Computed values

Q: What does HSE06+D3 give for PbMnBr4 (space group P2/m)?
A: The average spacing between neighboring layers is 6.389 Å.